Within rev-vdW-DF2, 1T-vanadium diselenide is found to have an isotropic shear modulus of 28.5 GPa, an isotropic Young's modulus of 69.5 GPa, an isotropic Poisson's ratio of 0.219, an elastic constant C11 of 129 GPa, an elastic constant C12 of 21.5 GPa and an elastic constant C13 of 19.5 GPa. Within r2SCAN+rVV10, La5S6 (space group C2/m, no. 12) is found to have a shear modulus of 34.4 GPa, a Young's modulus of 88.1 GPa, a Poisson ratio of 0.28, a density of 4.89 g/cm³, a hydrostatic bulk modulus of 66.8 GPa and a universal anisotropy index of 1.7. Within r²SCAN, Ba2Zn4InSi3 (space group P-4m2) is found to have an interband ε2 (3 eV) of 20 and an interband ε2 (5 eV) of 6.4. TlAcGeS4 (space group P21/m, no. 11) was studied in r2SCAN+rVV10, where its mean electron effective mass equals 0.57 m_e. Within PBEsol, BaSrMgMoO6 (space group F-43m, no. 216) (at 15 GPa) is found to have a lowest optical phonon at the zone centre (negative if imaginary) of -72.02 cm⁻¹, a mean electronic relative permittivity of 5.049, a long-wavelength refractive index (mean over directions) of 2.247 and a birefringence (extraordinary less ordinary index) of 0.000. Within r2SCAN shifted to the HSE06 gap, Pb4Sn3WO13 (space group R3m) is found to have a refractive index at 589 nm (across c) of 2.47 and a refractive index at 589 nm (along c) of 2.38. Within LDA, scandium(III) telluride (space group R-3, no. 148) (remark: doubtful: the gap is so narrow that the bands may be inverted) is found to have a hole mass (harmonic mean over directions) of 0.168 m_e. Within HSE06, Sr2GaSnSe5 (space group Cmc21, no. 36) is found to have a calculated band gap with spin-orbit coupling of 0.00 eV. CuMg2Se3 (space group P63/mcm, no. 193) was studied in r²SCAN, where its mean Bader basin volume (Cu) equals 16.0 Å³, its mean Bader basin volume (Mg) equals 6.1 Å³ and its mean Bader basin volume (Se) equals 33.0 Å³. Hf3Zr2VN6 (space group P3m1, no. 156) was studied in PET-OMAD-S (machine-learned potential), where its formation energy equals -1.75 eV/atom. SrCd2ZnF8 (space group P-1, no. 2) was studied in r²SCAN, where its energy above hull equals 65 meV/atom, its cohesive energy equals 3.93 eV/atom and its density equals 5.47 g/cm³. Within r2SCAN with HSE06 band edges, interstitial O in CdSO4·H2O (space group P21/c) (in the growth that favours it most) is found to have a formation energy with Fermi level in mid gap of 3.19 eV.